Calculated properties

With HSE06, we obtain for NaBaAsF$_{6}$ (No. 149) a theoretical bandgap energy of 5.91 eV.
Calculations on Zn$_{2}$PtO$_{4}$ (No. 95) (for T = 300 K) with r²SCAN yield a frequency at 50% cumulative lattice thermal conductivity for 100 nm grains of 67 1/cm and a frequency at 90% cumulative lattice thermal conductivity for 100 nm grains of 129 1/cm.
With r2SCAN+U, we obtain for AgAuV$_{2}$O$_{6}$ (No. 63) a ΔH$_{f}$ of -1.66 eV per atom.
With PBEsol+SOC, we obtain for CrPd$_{2}$Ag (No. 123) (at 16 gigapascals) a magnetic moment of 0.82 μB/atom.
Calculations on the (110) surface of Zn4OS3 (P-43m) (ending in Zn2OS over Zn, from the bulk band edges) with r²SCAN yield a surface electron affinity (EA) of 4.28 eV.
With r2SCAN+rVV10 with HSE06 band edges, we obtain for a Pt(100)/Sm$_{2}$O$_{2}$S(01-11) Schottky contact (remark: this method failed a lab check: a barrier's change between two metals on one substrate; 4f levels left out) an n-type Schottky barrier height of 2.00 eV and a p-type Schottky barrier height of 1.93 eV.
With r²SCAN, we obtain for Ca2In8Al (P4/mmm) a K$_{0}$ of 44 GPa.
With r²SCAN, we obtain for Zr migration by the interstitial mechanism in SiC (P63mc) (4H, charge 0, unpaired electrons: 2) (remark: If the spin changes on the way, to 0 unpaired electrons, the barrier in r2SCAN could be as low as 1.45 eV; If the spin changes on the way, to 0 unpaired electrons, the barrier in HSE06 could be as low as 1.50 eV) an E$_{m}$ in the (0 0 1) plane of 1.93 eV.